Calculated properties

Crystal, Symmetry, Theory, Result
Sr₂ZnSbS₅, Cmc2₁, r2SCAN meta-GGA, "band centre from the Fermi level (filled shells, S 3p) -2.52 eV"
BaLa₅Bi₆, C2/m, r²SCAN+rVV10, "band centre from the Fermi level (filled shells, Bi 6s) -9.70 eV; electrons per atom (filled shells, Bi 6p) 3.9; band centre from the Fermi level (filled shells, Bi 6p) -1.17 eV"
Ba₂SrIn₂Sb₄, C2/m, r²SCAN+rVV10, "band centre from the Fermi level (filled shells, Sb 5s) -8.98 eV; electrons per atom (filled shells, Sb 5p) 4.2; band centre from the Fermi level (filled shells, Sb 5p) -2.15 eV"
LaPt₃S₄, Pm3̄n, r2SCAN meta-GGA, "band centre from the Fermi level (filled shells, S 3p) -5.00 eV"
Cs₃Tl₂Br₅Cl₂, I4/mmm, r²SCAN+rVV10, "band centre from the Fermi level (filled shells, Br 4p) -2.75 eV; electrons per atom (filled shells, Cl 3p) 5.6; band centre from the Fermi level (filled shells, Cl 3p) -2.52 eV"
Zr₄C₂BiP, P6̄m2, r2SCAN meta-GGA, "band centre from the Fermi level (filled shells, Bi 6p) -3.55 eV; electrons per atom (filled shells, P 3p) 3.8; band centre from the Fermi level (filled shells, P 3p) -2.93 eV"
Sn₆TeSe₅, C2/m, r²SCAN+rVV10, "band centre from the Fermi level (filled shells, Te 5p) -3.46 eV; electrons per atom (filled shells, Se 4p) 4.5; band centre from the Fermi level (filled shells, Se 4p) -3.68 eV"
PuCoBC, P4/nmm, r2SCAN meta-GGA, "band centre from the Fermi level (filled shells, B 2p) -4.01 eV; electrons per atom (filled shells, C 2p) 3.0; band centre from the Fermi level (filled shells, C 2p) -2.74 eV"
Y₆SnAs₃S₂, C2/m, r2SCAN meta-GGA, "band centre from the Fermi level (filled shells, As 4s) -11.14 eV; electrons per atom (filled shells, As 4p) 4.0; band centre from the Fermi level (filled shells, As 4p) -3.04 eV; electrons per atom (filled shells, S 3p) 4.8; band centre from the Fermi level (filled shells, S 3p) -4.88 eV"
LaAg₈Se₆, R3̄, r2SCAN meta-GGA, "band centre from the Fermi level (filled shells, Se 4p) -2.20 eV"
Tl₃Cr₂SbSe₆, C2/m, r²SCAN+rVV10, "band centre from the Fermi level (filled shells, Sb 5s) -8.78 eV; electrons per atom (filled shells, Sb 5p) 2.4; electrons per atom (filled shells, Se 4p) 4.6; band centre from the Fermi level (filled shells, Se 4p) -3.39 eV"
Y₆P₂SeS₃, C2/m, r2SCAN meta-GGA, "band centre from the Fermi level (filled shells, S 3p) -5.38 eV"